DFT results

SrGe₇N₁₀ (No. 7)
functional: r²SCAN
average Bader volume of Sr: 21.9 Å3
average Bader volume of Ge: 8.9 Å3
average Bader volume of N: 16.6 Å3

Zr₃Cu₂Al (No. 123)
functional: r²SCAN
average Bader volume of Zr: 16.4 Å3
average Bader volume of Cu: 18.4 Å3
average Bader volume of Al: 21.4 Å3

BaPdZn (No. 187)
functional: r²SCAN
average Bader volume of Ba: 28.2 Å3
average Bader volume of Pd: 29.6 Å3
average Bader volume of Zn: 22.0 Å3

Sr₃P₃O₁₀Cl (No. 62)
functional: r²SCAN
average Bader volume of Sr: 17.0 Å3
average Bader volume of P: 2.8 Å3
average Bader volume of O: 15.8 Å3
average Bader volume of Cl: 31.0 Å3

CaMg2In3 (P63/mmc)
functional: r²SCAN
average Bader volume of Ca: 15.5 Å3
average Bader volume of Mg: 10.1 Å3
average Bader volume of In: 38.4 Å3

MoZn₃ (No. 65)
functional: r²SCAN
average Bader volume of Mo: 16.6 Å3
average Bader volume of Zn: 13.7 Å3

RbRh₅S₈ (No. 12)
functional: r²SCAN
average Bader volume of Rb: 26.8 Å3
average Bader volume of Rh: 14.1 Å3
average Bader volume of S: 20.9 Å3

α-Mn₃O₄
functional: r2SCAN+U
average Bader volume of Mn: 9.3 Å3
average Bader volume of O: 12.8 Å3

Zr3Ru2Pt (P4/mmm)
functional: r²SCAN
average Bader volume of Zr: 13.2 Å3
average Bader volume of Ru: 21.7 Å3
average Bader volume of Pt: 23.5 Å3

Dy2CoGa8 (P4/mmm)
functional: r²SCAN
average Bader volume of Dy: 16.0 Å3
average Bader volume of Co: 14.0 Å3
average Bader volume of Ga: 18.4 Å3

C₉H₈O₄ (No. 2)
functional: r2SCAN+rVV10
average Bader volume of C: 9.0 Å3
average Bader volume of H: 6.1 Å3
average Bader volume of O: 16.2 Å3

SrAu₄Ga₄ (No. 137)
functional: r²SCAN
average Bader volume of Sr: 20.1 Å3
average Bader volume of Au: 25.0 Å3
average Bader volume of Ga: 15.5 Å3